DFT results

| Crystal | Symmetry | Method | Result |
|---|---|---|---|
| C12H11NO2S2 | #2 | r2SCAN+rVV10 | hole mass (at 6° from [11−1]) 3.6 m_e; hole mass (at 25° from [101]) 19 m_e |
| Np2OF8 | #71 | r2SCAN+rVV10 | hole mass (along a) 4.9 m_e |
| C4H4CdN10 | #60 | r2SCAN+rVV10 | hole mass (along a) 2.8 m_e; hole mass (along c) 3.7 m_e; hole mass (along b) 24 m_e |
| UHgCaBr6 | #163 | r2SCAN+rVV10 | hole mass (in the ab plane) 1.3 m_e; hole mass (along c) 1.0 m_e |
| BiBa3Na3As2 | #189 | r2SCAN+rVV10 | hole mass (in the ab plane) 1.4 m_e; hole mass (along c) 0.25 m_e |
| GdRbTeS | #160 | r2SCAN+rVV10 | hole mass (in the ab plane) 0.54 m_e; hole mass (along c) 5.1 m_e |
| BaYAuS3 | Cmcm | r2SCAN meta-GGA | hole mass (along a) 0.52 m_e; hole mass (along c) 1.3 m_e; hole mass (along b) 2.8 m_e |
| Cr2PbSrO8 | #164 | r2SCAN meta-GGA | hole mass (in the ab plane) 2.0 m_e; hole mass (along c) 6.1 m_e |
| thallium(I) oxide | #166 | r2SCAN+rVV10 | hole mass (in the ab plane) 0.53 m_e; hole mass (along c) 0.27 m_e |
| ZnCm2(SO4)2(TeO3)2 | #2 | r2SCAN meta-GGA | hole mass (at 22° from a) 11 m_e; hole mass (at 17° from the normal to the ab plane) 19 m_e |
| C7H17Cl3NOTa | #2 | r2SCAN+rVV10 | hole mass (at 19° from the normal to the ac plane) 3.2 m_e; hole mass (along c) 11 m_e |
| GaK3S3 | #12 | r2SCAN+rVV10 | hole mass (along b) 2.4 m_e; hole mass (at 7° from the normal to the bc plane) 4.0 m_e; hole mass (at 7° from c) 10 m_e |